Calculated properties

crystal & space group & functional & remark & result \\
\hline
NaLiN$_{6}$ & P2/m & DFT (PBEsol) & - & unit cell volume 99.12 Å³; number of atoms in the cell 8 \\
InVTe$_{2}$O$_{8}$ & P2$_{1}$/c & r2SCAN+U+rVV10 & - & unit cell volume (48 atoms) 665.3 Å³; volume per atom 13.86 Å³ \\
Mo$_{2}$GaC & R3m & r2SCAN+rVV10 & - & unit cell volume (hexagonal axes) 156.9 Å³; number of atoms in the cell 12 \\
InAlO$_{3}$ & Cm & SevenNet-0 (machine-learned potential) & - & cell volume V 236.7 Å³; number of atoms in the cell 20 \\
Ta$_{4}$Nb$_{2}$Ni$_{7}$ & R$\bar{3}$m & DFT (PBE) & - & unit cell volume (hexagonal axes) 543.7 Å³; number of atoms in the cell 39; volume per atom 13.94 Å³ \\
Sc3Sn & Pm-3m & DFT (PBEsol) & - & unit cell volume 87.88 Å³; number of formula units Z 1 \\
Sr$_{2}$PdIn$_{2}$Sn$_{4}$ & I4/mmm & SevenNet-l3i5 (machine-learned potential) & - & cell volume V 497.0 Å³; number of formula units Z 2 \\
FeNi$_{5}$Al & P4/mmm & PET-OMat-S (machine-learned potential) & not the ground state & volume of the conventional unit cell (Z = 1) 84.84 Å³ \\
TaPtGa & F-43m & DFT (LDA) & - & cell volume (12 atoms) 210.6 Å³ \\
Cs$_{3}$TeO$_{4}$F & P$\bar{4}$3m & hybrid DFT (HSE06) & - & cell volume V (9 atoms) 241.0 Å³ \\
Ca2I3Cl & C2/m & r2SCAN+rVV10 & - & unit cell volume 916.8 Å³; number of formula units Z 4 \\
YRhH6 & R-3m & PET-MAD-S 1.6 (machine-learned potential) & - & unit cell volume (hexagonal axes, 24 atoms) 201.1 Å³ \\
cubic Sm3DyN4 & Pm-3m, no. 221 & DFT (r2SCAN) & - & unit cell volume 126.2 Å³; number of formula units Z 1 \\
Na3Dy2HoS6 & C2/m & DFT (r2SCAN) & - & unit cell volume (24 atoms) 539.8 Å³; volume per atom 22.49 Å³ \\
CsCl-type RuZr & - & rev-vdW-DF2 & - & unit-cell volume (2 atoms) 34.41 Å³; volume per atom 17.21 Å³ \\
Sb$_{3}$AsO$_{4}$F$_{4}$ & P1 & rVV10 & - & unit cell volume 205.5 Å³; number of formula units Z 1; volume per atom 17.13 Å³ \\